AlN(10-10)/Hf2Si interface
functional: r2SCAN with HSE06 band edges
remark: this method failed its lab check
electron injection barrier: 2.43 eV
hole injection barrier: 3.18 eV

Sr4Al6O12S in I-43m
functional: DFT-r2SCAN
remark: signs depend on the cell's orientation
electronic part of the linear electro-optic coefficient r41: 0.41 pm/V